Calculations on the (0001) surface of Ge3N4 (P31c) (ending in 3 N over 3 Ge, from the bulk band edges) with HSE06 hybrid DFT yield a surface ionization potential (IP) of 7.4 eV.

Calculations on the (001) surface of alpha-WO3 (P4/nmm, no. 129) with r2SCAN meta-GGA yield a surface ionization potential (IP) of 7.9 eV.

With r2SCAN meta-GGA, we obtain for the (211) surface of CuBC4N4 (P-43m) (ending in 2 N over 2 C (out of 3 C), CuBCN and 2 N, from the bulk band edges) a surface ionization potential (IP) of 7.5 eV.

Experimentally, Ge (Fd-3m) has a surface ionisation energy of 4.9 eV (photoemission threshold). Calculations on the (0001) surface of 4H-Ge (top layer Ge, then Ge, pattern: 2 of 2 that end so, from the bulk band edges) with r2SCAN meta-GGA yield a surface ionization potential (IP) of 4.8 eV.

Calculations on the (001) surface of NaLiZnSe2 (C2/m) (7.9 Å film) with optB88-vdW yield a surface ionization potential (IP) of 4.7 eV.

Calculations on the (11-20) surface of AgGaTe2 (R3m) (4.4 Å film) with HISS+SOC yield a surface ionization potential (IP) of 6.2 eV.

With HSE06 hybrid DFT, we obtain for the (001) surface of tetragonal AgHg2GaS4 (I-42m, no. 121) (top layer a half layer of Hg, then 2 S, from the bulk band edges) a surface ionization potential (IP) of 6.0 eV.

With HSEsol, we obtain for a (110)-oriented slab of Pb3S2I2 (thickness ≈ 12 Å, indices referred to the ordered cell) an ionization potential (IP) of 5.8 eV.

With r²SCAN+rVV10, we obtain for the (001) surface of scheelite-type YAsO4 a surface ionization potential (IP) of 7.7 eV.

Calculations on the (0001) surface of trigonal Cs3Sb2Br9 (P-3m1, no. 164) with r²SCAN+rVV10 yield a surface ionization potential (IP) of 5.6 eV.

With r2SCAN meta-GGA, we obtain for the (100) surface of Ba2Sn3O8 (C2/m) (ending in Ba over O, from the bulk band edges) a surface ionization potential (IP) of 3.2 eV.

With r2SCAN meta-GGA, we obtain for the (110) surface of c-Na3PSe4 a surface ionization potential (IP) of 4.3 eV.

Calculations on the (110) surface of orthorhombic GeVO4 (Cmmm, no. 65) (top layer O, then V, from the bulk band edges) with HSE06 hybrid DFT yield a surface ionization potential (IP) of 8.0 eV.

Calculations on the (131) surface of monoclinic Ca6Te5Se (C2/m, no. 12) (top layer Ca6Te5Se, then Ca6Te5Se, from the bulk band edges) with HSE06 hybrid DFT yield a surface ionization potential (IP) of 4.9 eV.

With r²SCAN+rVV10, we obtain for the (102) surface of Cd3BeTe4 (I-42m) (ending in Te over Cd3BeTe2, from the bulk band edges) a surface ionization potential (IP) of 5.5 eV.

With r²SCAN+rVV10, we obtain for the (100) surface of tetragonal ordered Mg0.5Zn0.5O (P4/nmm, no. 129) (d_slab = 9.0 Å) a surface ionization potential (IP) of 4.8 eV.